| Formula | Symmetry | Functional | Result |
|---|---|---|---|
| Sr<sub>2</sub>ScAsO<sub>6</sub> | Fm-3m | r2SCAN shifted to the HSE06 gap | long-wavelength refractive index 1.93; ion-clamped dielectric constant 3.71; optical constant n at 589 nm 1.95; Abbe number V<sub>d</sub> 48; lowest photon energy with direct absorption coefficient α<sub>dir</sub> ≥ 1 μm⁻¹ 6.30 eV; calculated excess of the optical onset over the energy gap 1.06 eV |
| HgZn2PuO6 | P1 | r2SCAN shifted to the HSE06 gap | long-wavelength refractive index 2.17; ion-clamped dielectric constant 4.70; optical constant n at 589 nm 2.29; long-wavelength birefringence 0.190; birefringence at a wavelength of 589 nm 0.204; lowest photon energy with direct absorption coefficient α<sub>dir</sub> ≥ 1 μm⁻¹ 2.55 eV |